First-principles data

| Formula | Space group | Method | Result |
|---|---|---|---|
| Nb2CSb MAX phase | - | AM05 | unit cell volume 123.4 Å³; number of formula units Z 2; volume per atom 15.42 Å³ |
| CuAg12In3 | P4/mmm | r²SCAN | cell volume V (Z = 1) 283.8 Å³ |
| manganese chromium oxide Mn2CrO6 | P-31m | r²SCAN | unit-cell volume 81.81 Å³; number of formula units Z 1 |
| Au2CuAl intermetallic | I-4m2 | AM05 | volume of the unit cell (Z = 2) 118.8 Å³ |
| LiBiCuSbS4 | Pmn21 | r2SCAN+D4 | volume of the unit cell (16 atoms) 346.4 Å³ |
| scandium aluminum nitride Sc2AlN3 | P-3m1 | GGA-PBE | unit cell volume (Z = 1) 63.07 Å³ |
| Sm8IrPd7Sb16 | I-4m2 | r²SCAN | conventional cell volume 1547 Å³; number of atoms in the cell 64 |
| MgCsRbBrCl3 | I4mm | GGA-PBEsol | unit cell volume 427.1 Å³; number of formula units Z 2 |
| CoAg intermetallic | P21/m | r²SCAN | unit cell volume 57.80 Å³; number of formula units Z 2 |
| tantalum niobium oxide TaNbO5 | I4mm | PET-OMat-S+D3(BJ) (machine-learned potential) | unit cell volume (Z = 2) 270.6 Å³ |
| tungsten iridium oxide WIr3O8 | P2/m | PET-OMat-S (machine-learned potential) | unit cell volume 135.1 Å³; number of atoms in the cell 12 |
| ordered Ti0.5Hf0.5C | R-3m | rSCAN | volume of the unit cell (hexagonal axes) 135.2 Å³; number of atoms in the cell 12 |
| ordered Cd0.6Zn0.4Te0.8Se0.2 | Cm | GAM | volume of the conventional unit cell (20 atoms) 682.2 Å³; volume per atom 34.11 Å³ |
| tantalum titanium nitride TaTiN2 | P-6m2 | MACE-MPA-0 (machine-learned potential) | cell volume 41.59 Å³; number of formula units Z 1 |
| silver copper tin telluride Ag2CuSnTe4 | Fmm2 | PET-OMat-S (machine-learned potential) | unit-cell volume (Z = 4) 1012 Å³; volume per atom 31.64 Å³ |
| thallium actinium scandium selenide Tl3Ac2ScSe6 | C2/m | r2SCAN+rVV10 | volume of the conventional unit cell (24 atoms) 744.5 Å³; volume per atom 31.02 Å³ |
| sulphur | P3121 | PBE+D4 | cell volume 68.96 Å³; number of atoms in the cell 3 |
| Mg4Pt3 | R-3m | GAM | conventional cell volume (hexagonal axes) 387.9 Å³; number of atoms in the cell 21; volume per atom 18.47 Å³ |
| NiK3OTe | P21/m | r²SCAN | unit-cell volume (12 atoms) 360.8 Å³ |
| FeZn12 intermetallic | Im-3 | r²SCAN | unit cell volume 377.4 Å³; number of atoms in the cell 26; volume per atom 14.52 Å³ |
| Mg2AuCu3 | R-3m | EAM (force field) | volume of the conventional unit cell (hexagonal axes, Z = 3) 290.1 Å³ |
| lithium indium tin phosphide LiInSn2P4 | I-4 | r²SCAN | cell volume (Z = 2) 391.7 Å³ |
| AgPSe | Pnma | SOGGA | unit cell volume 258.9 Å³; number of formula units Z 4 |
| CoNi3Si8 | P4/mmm | SevenNet-l3i5 (machine-learned potential) | volume of the conventional unit cell (Z = 1) 158.0 Å³; volume per atom 13.17 Å³ |